Calculated properties

r2SCAN predicts that Au4Ag3Sn2 in C2/m has a K0 of 101 GPa. r2SCAN+rVV10 gives BH₃Li (010) in C2/m a γ_surf of 0.3 J m⁻². r2SCAN gives F₆MgPdZn in P3̄1c (for T = 300 K) a frequency ω at which the normalized cumulative κL of 100 nm grains reaches 50% of 74 1/cm and a frequency ω at which the normalized cumulative κL of 100 nm grains reaches 90% of 163 1/cm. r2SCAN predicts that BaLa₂O₅Pd in P4/mbm has an rms thermal displacement of Ba atoms parallel to c at 298 K of 0.101 Å, a u_rms of Ba perpendicular to c at 298 K of 0.103 Å, an rms thermal displacement of La atoms parallel to c at 298 K of 0.075 Å, a u_rms of La perpendicular to c at 298 K of 0.068 Å, an rms thermal displacement of Pd atoms parallel to c at 298 K of 0.057 Å and a u_rms of Pd perpendicular to c at 298 K of 0.068 Å.